{"compound": "RhAg3F6", "space_group": "P21/c", "method": "DFT (r2SCAN)", "mean electron mass [electron masses]": 0.53}
{"compound": "HfCuRbSe3", "space_group": "P21/m", "method": "r2SCAN+rVV10", "mean electron mass [electron masses]": 0.66}